DFT results

NbBO4 [I-4]
functional: r2SCAN
EFG tensor eigenvalue Vzz for Nb: -0.64 ×10²¹ V/m²
EFG asymmetry parameter η at the Nb site: 0.00
modulus of the niobium nuclear quadrupole coupling e²Qq/h: 4.95 MHz
highest-frequency Nb NQR line: 0.825 MHz
EFG tensor eigenvalue Vzz for B: -0.007 ×10²¹ V/m²
EFG asymmetry parameter η at the B site: 0.00

Fr4CuSb2Cl12 [C2/m, no. 12]
functional: r²SCAN+rVV10
EFG tensor eigenvalue Vzz for Cu: -6.66 ×10²¹ V/m²
EFG asymmetry parameter η at the Cu site: 0.00
modulus of the copper nuclear quadrupole coupling e²Qq/h: 35.4 MHz
highest-frequency Cu NQR line: 17.7 MHz
EFG tensor eigenvalue Vzz for Sb: -7.19 ×10²¹ V/m²
EFG asymmetry parameter η at the Sb site: 0.38